When Zr$_3$Ag$_3$Zn$_2$ (space group No. 25) is calculated with PBEsol, the volume of the conventional unit cell (Z = 1) is 143.9 Å³ and the volume per atom is 17.99 Å³.
We ran r²SCAN on K2NaSb (space group F-43m) and found that its volume of the conventional unit cell (Z = 4) is 529.9 Å³.
We ran r²SCAN on Sr$_2$AlBiO$_6$ (space group No. 87) and found that its volume of the conventional unit cell (Z = 2) is 251.3 Å³ and its volume per atom is 12.56 Å³.
When HgO (space group No. 216) is calculated with revPBE, the volume of the conventional unit cell is 149.9 Å³, the number of formula units Z is 4 and the volume per atom is 18.74 Å³.
When MoB (space group No. 187) is calculated with PBEsol, the volume of the conventional unit cell (2 atoms) is 22.33 Å³.
We ran r²SCAN on GaAl$_3$As$_3$P (space group No. 25) and found that its volume of the conventional unit cell (8 atoms) is 177.9 Å³ and its volume per atom is 22.24 Å³.
We ran PBE on HfMoC (space group No. 62) and found that its volume of the conventional unit cell is 172.0 Å³, its number of atoms in the cell is 12 and its volume per atom is 14.34 Å³.
When La$_3$Y$_3$Zn$_3$Mg$_2$Al (space group No. 44) is calculated with PBEsol, the volume of the conventional unit cell is 603.7 Å³ and the number of formula units Z is 2.
We ran PBE on Pd and found that its volume of the conventional unit cell is 61.44 Å³ and its number of atoms in the cell is 4.
We ran PET-MAD-S 1.6 (machine-learned potential) on La4PtSeS2 (space group P2/m) and found that its volume of the conventional unit cell is 215.2 Å³ and its number of formula units Z is 1.
We ran r²SCAN on AuAg$_2$Sn$_2$ (space group No. 51) and found that its volume of the conventional unit cell (Z = 2) is 220.4 Å³.
We ran PBEsol on Ruddlesden–Popper K$_3$Cd$_2$F$_7$ and found that its volume of the conventional unit cell (Z = 2) is 423.4 Å³.
We ran r²SCAN on SrMg$_6$Zn$_3$ (space group No. 11) and found that its volume of the conventional unit cell is 442.2 Å³ and its number of atoms in the cell is 20.
When CuSiAsS (space group R3m) is calculated with r²SCAN, the volume of the conventional unit cell (hexagonal axes, Z = 3) is 228.2 Å³.
When NaCu$_2$HgCl$_6$ (space group No. 15) is calculated with r²SCAN+U+rVV10, the volume of the conventional unit cell is 943.2 Å³ and the number of atoms in the cell is 40.
When LaYPS (space group No. 160) is calculated with r²SCAN, the volume of the conventional unit cell (hexagonal axes, 12 atoms) is 291.9 Å³.
We ran r²SCAN on H$_2$MnOCl$_2$ (space group No. 62) and found that its volume of the conventional unit cell is 381.7 Å³ and its number of atoms in the cell is 24.
When Lu$_{17}$MnAl$_6$O$_{36}$ (space group No. 1) is calculated with r²SCAN, the volume of the conventional unit cell (60 atoms) is 735.0 Å³.
When HfZr2Ir6Pt3 (space group C2/m) is calculated with optB88-vdW, the volume of the conventional unit cell is 383.0 Å³, the number of formula units Z is 2 and the volume per atom is 15.96 Å³.
When WNi$_2$ (space group No. 191) is calculated with BEEF-vdW, the volume of the conventional unit cell is 37.61 Å³ and the number of formula units Z is 1.
We ran PET-OMAD-S (machine-learned potential) on ScSn$_2$N$_3$ (space group No. 164) and found that its volume of the conventional unit cell is 78.11 Å³ and its number of formula units Z is 1.
When In$_4$PAs$_2$Sb (space group No. 8) is calculated with PBEsol, the volume of the conventional unit cell (16 atoms) is 463.1 Å³.
When Ga$_2$SbAs (space group No. 8) is calculated with r²SCAN+D3(BJ)-ATM, the volume of the conventional unit cell is 406.5 Å³, the number of formula units Z is 4 and the volume per atom is 25.40 Å³.
We ran optPBE-vdW on BaZrO3 (space group I4/mcm) and found that its volume of the conventional unit cell (20 atoms) is 303.6 Å³.